Computed values

According to SevenNet-l3i5 (machine-learned potential), hexagonal Ga3Pd2Gd in P6/mmm has a volume of the conventional unit cell (Z = 1) of 108.1 Å³ and a volume per atom of 18.01 Å³. At the r²SCAN+rVV10 level, trigonal Mn2SrP2 in P-3m1 (remark: doubtful: it relaxed to a cell whose proportions differ from the given one's by over 8%) shows a cell volume (Z = 1) of 109.2 Å³ and a volume per atom of 21.84 Å³. According to vdW-DF, tetragonal ZnPtIrTa in I-4m2 has a conventional cell volume of 126.6 Å³ and a number of formula units Z of 2. According to r²SCAN+rVV10, cubic Rh2NiS4 in Fd-3m has a unit cell volume of 893.8 Å³ and a number of atoms in the cell of 56.